BaBi3 (Pm-3m) was studied in r2SCAN, where its unit cell volume equals 136.3 Å³ and its number of atoms in the cell equals 4.
K2Li3InTe4 (Ibam) was studied in HSEsol, where its unit cell volume (40 atoms) equals 1204 Å³.
Within PET-OMat-S (machine-learned potential), MoWIr2O8 (P-1) is found to have a unit cell volume (12 atoms) of 138.2 Å³ and a volume per atom of 11.52 Å³.
TlAlSe2 (I4/mcm) was studied in HSEsol, where its conventional cell volume equals 405.4 Å³ and its number of atoms in the cell equals 16.
Within GFN1-xTB (tight binding), hexagonal-diamond Ge is found to have a unit cell volume (4 atoms) of 97.41 Å³.
Within SCAN+rVV10, LaTaN2S (P4mm) is found to have a unit-cell volume (Z = 1) of 88.85 Å³.
Within optB88-vdW, Sr (Im-3m) is found to have a cell volume of 108.8 Å³, a number of atoms in the cell of 2 and a volume per atom of 54.41 Å³.
SrCu7Zn5 (Imm2) was studied in r2SCAN, where its unit-cell volume (Z = 2) equals 375.2 Å³.
LaPd5Sn2 (I4/mmm) was studied in LDA, where its cell volume equals 279.8 Å³ and its number of formula units Z equals 2.
In3Ga2BSb6 (P3m1) was studied in PBEsol, where its cell volume V equals 357.5 Å³, its number of atoms in the cell equals 12 and its volume per atom equals 29.79 Å³.
Within PBE+D3, Ga6P5As (P3m1) is found to have a unit cell volume (Z = 1) of 256.0 Å³.
Within SCAN, CrB (Cmcm) is found to have a cell volume V of 65.34 Å³, a number of atoms in the cell of 8 and a volume per atom of 8.168 Å³.
In3Ga4As7 (R3m) was studied in PET-OMat-S+D3(BJ) (machine-learned potential), where its volume of the conventional unit cell (hexagonal axes) equals 1066 Å³ and its number of formula units Z equals 3.
MgEr4Co (F-43m) was studied in PBE, where its volume of the conventional unit cell equals 2414 Å³ and its number of atoms in the cell equals 96.
Within r2SCAN, Fe5GaAl2 (P4/mmm) is found to have a volume of the conventional unit cell (Z = 1) of 92.80 Å³ and a volume per atom of 11.60 Å³.
Within PBE, YScAl2N4 (Pmm2) is found to have a volume of the conventional unit cell of 87.51 Å³, a number of atoms in the cell of 8 and a volume per atom of 10.94 Å³.